| Formula | Symmetry | Method | Volume of the unit cell [Å³] | Number of atoms in the cell |
|---|---|---|---|---|
| Y4Sb2PBi | P4/mmm | DFT-r2SCAN | 229.4 | 8 |